DFT results

Sn2Ni4LaCa (space group P-6m2) | r2SCAN | modulus of rigidity (G) 34.0 GPa | Young's modulus of elasticity 88.4 GPa | ν 0.30 | volumetric mass density 6.80 g/cc | B 67.6 GPa | universal anisotropy index A^U 1.1
CeLaCd3Pb3 (space group P-4m2), +2.4% biaxial strain in the (100) plane | r2SCAN | average volume per atom 27.8 Å³ per atom
ScBa5S6 (space group C2/m) | r2SCAN+rVV10 | interband imaginary permittivity ε″ at 3 eV 0.70 | interband imaginary permittivity ε″ at 5 eV 4.0
InBi3Te6 (space group C2/m) | r2SCAN+rVV10 | average volume per atom 34.1 Å³ per atom
barium zinc pyrophosphate (space group P-1) | r2SCAN | 24 component of the elastic stiffness tensor in Voigt notation 1.5 GPa | 25 component of the elastic stiffness tensor in Voigt notation 10.3 GPa | 26 component of the elastic stiffness tensor in Voigt notation -0.6 GPa | 34 component of the elastic stiffness tensor in Voigt notation -0.9 GPa | 35 component of the elastic stiffness tensor in Voigt notation -6.1 GPa | 36 component of the elastic stiffness tensor in Voigt notation 5.2 GPa
Ga3Cu5 (space group Cmmm) | r2SCAN | volume-normalised absorption cross-section of a small spherical particle in water over 400–700 nm 17 μm²/μm³ | volume-normalised absorption cross-section of a small spherical particle in water over 700–1350 nm 2.6 μm²/μm³
La6SiP2S3 (space group C2/m), neutral La vacancy (next to 2 P, 3 S and 1 Si), 36-atom cell | r2SCAN (remark: doubtful) | average DOS within approximately ±0.4 eV of the Fermi level 0.252 states/eV per atom
PtSc2B6 (space group Pbam) | r2SCAN | unscreened Drude ħω_p 2.29 eV | minimum unscreened plasma energy over polarizations 2.09 eV | lowest-energy plasmon 20.71 eV | solar-weighted absorptance of an optically thick sample 49 % | T_lum (film thickness 10 nm) 30 % | bandwidth of hyperbolic dispersion 0.00 eV